First-principles data

Compound & Method & Remark & Result \\
\hline
P63/mmc Ti2AlN(0001) on I41md TaP(101) & r2SCAN+rVV10 & - & W_sep 4.72 J/m2; smallest cross-interface atomic separation 2.20 Å; ΔΦ (film relative to the substrate) -0.717 eV \\
I4/mcm Zr2Si(001) on P21/c ZrO2(11-1) & r2SCAN+rVV10 & this method failed a lab check: work of separation & W_sep 2.38 J/m2 \\
interface between Pt (001) and TeO2 (100) & r2SCAN+rVV10 & this method failed a lab check: a work of adhesion's change between two substrates & W_sep 0.91 J/m2; work of adhesion (limited to the metal's work of cohesion) 0.91 J/m2; θc 129 degrees \\
tetragonal Ta3B2 (100)/matlockite-type NdOCl (001) & r2SCAN+rVV10 & this method failed a lab check: work of separation & W_sep 0.696 J/m2 \\
Fddd Sc2Te3(001) on I4/mmm SnF4(001) & r2SCAN+rVV10 & - & W_sep 0.60 J/m2; smallest cross-interface atomic separation 1.85 Å; dipole potential step across the interface -2.15 eV \\
hexagonal FeSn (0001)/cubic LaPt2 (111) & r2SCAN+rVV10 & - & W_sep 3.40 J/m2; smallest cross-interface atomic separation 2.66 Å; ΔΦ (film relative to the substrate) 0.72 eV \\
rhombohedral BaNiF6 (11-20)/monoclinic ZrO2 (11-1) & r2SCAN+rVV10 & - & W_sep 0.80 J/m2; smallest cross-interface atomic separation 2.24 Å; dipole potential step across the interface 0.10 eV \\
interface between Ca (111) and PbF2 (111) & r2SCAN+rVV10 & the interface didn't stay intact; this method failed its lab check & W_sep 5.18 J/m2; work of adhesion (limited to the metal's work of cohesion) 1.12 J/m2; θc 0 degrees \\
Fm-3m PbSe(111) on P-3m1 CaMg2As2(0001) & r2SCAN+rVV10 & - & W_sep 0.772 J/m2; smallest cross-interface atomic separation 2.67 Å; dipole potential step across the interface 0.0417 eV \\
hexagonal Cd (0001)/cubic Sc3InN (111) & r2SCAN+rVV10 & - & W_sep 1.71 J/m2; smallest cross-interface atomic separation 2.87 Å; ΔΦ (film relative to the substrate) -0.105 eV \\
rhombohedral CuAlO2 (01-12)/cubic Si (110) & r2SCAN+rVV10 & - & W_sep 1.20 J/m2; smallest cross-interface atomic separation 1.71 Å; dipole potential step across the interface -0.225 eV \\
P-3m1 Sc2C(0001) on P63/mmc WSe2(0001) & r2SCAN+rVV10 & this method failed a lab check: work of separation & W_sep 1.87 J/m2 \\